V3Mo2 (space group R-3m)
functional: TM
unit cell volume (hexagonal axes): 212.1 Å³
number of atoms in the cell: 15